Simulation summary

formula & space group & system & method & remark & result \\
\hline
RbCaSb & P4/nmm & - & SCAN & - & theoretical minimum vertical band gap 2.137 eV \\
Pu7SeBr12 & R-3 & - & r2SCAN+U & - & principal EFG component Vzz at the Se site -0.31 ×10²¹ V/m²; electric field gradient asymmetry η at the selenium nucleus 0.00 \\
spinel MnFe₂O₄ & Fd3̄m & temp. 300 K & r2SCAN+U & - & ω at 50% κph accumulation 63 cm-1; ω at 90% κph accumulation 168 cm-1 \\
HfSn₂Se₆ & C2/m & - & r2SCAN+D3(BJ) & - & wavenumber of the lowest-lying optical phonon at the Brillouin zone centre (negative if imaginary) 28.52 cm-1 \\
C2/m As2Te3(100) on I4/mmm SnF4(001) & - & - & r2SCAN+rVV10 with HSE06 band edges & - & valence band offset of As₂Te₃ with respect to SnF₄ 5.50 eV; conduction band offset of As₂Te₃ with respect to SnF₄ 0.62 eV \\
Bi2ZnTiO6 & Cm & - & r2SCAN+rVV10 shifted to the HSE06 gap & - & refractive index at 589 nm at 31° to the c axis 2.25; refractive index at 589 nm in a direction 32° from the a axis 2.28; refractive index along the b axis at 589 nm 2.30 \\
Sr₂SiSe₄ & Ama2 & - & r2SCAN+rVV10 and r2SCAN & - & k²_max (thickness-shear mode) 15.7 %; maximum effective transverse piezoelectric coefficient e31,f 0.78 C/m2; largest energy harvesting figure of merit e31,f²/ε 6.2 GPa \\
Y₃InO & C2/c & - & r2SCAN & - & O quadrupolar coupling constant CQ (absolute value) 2.26 MHz; highest nuclear quadrupole resonance frequency of oxygen 0.671 MHz \\
ScHf₂Zr₅ & I4/mmm & - & r2SCAN & - & theoretical Eg (with SOC) 0.00 eV \\
PbSiS₄ & I4̄ & - & PBEsol & - & mh* (harmonic average over directions) 0.614 m0; shear modulus (VRH average) 9.52 GPa; VRH Young's modulus 23.76 GPa; elastic stiffness constant C11 28.43 GPa; elastic stiffness constant C12 0.76 GPa \\
Ce₉YO₂₀ & P1̄ & - & r2SCAN & - & plasma frequency ωp 1.16 eV; vF,rms 1.07 ×10⁵ m/s; product of electrical resistivity ρ and carrier mean free path λ 41.0 ×10⁻¹⁶ Ω m²; lowest Drude plasma frequency 1.10 eV; maximum plasma energy ħω_p 1.24 eV; ρλ product along the best axis 35.4 ×10⁻¹⁶ Ω m² \\
La₂N₂S & C2/c & - & r2SCAN + SOC & The undoped crystal's own electrons and holes change the coefficient by 10 μV/K or more up to 10¹⁹ per cm³ at 900 K, and the second set's often at heavier doping and lower temperature too. Those values hang on the gap, and on giving electrons and holes the same relaxation time. r2SCAN usually makes a gap too narrow. HSE06 gives these bands a gap of 1.26 eV & intrinsic electrical conductivity divided by the relaxation time at 600 K 0.0045 ×10¹⁸ per Ω m s; intrinsic electrical conductivity divided by the relaxation time at 900 K 0.13 ×10¹⁸ per Ω m s \\